DFT results

Within DFT (r2SCAN), Pd₃Te₂Se₆ (R-3, rhombohedral) is found to have a unit cell volume (hexagonal axes, 33 atoms) of 773.5 Å³.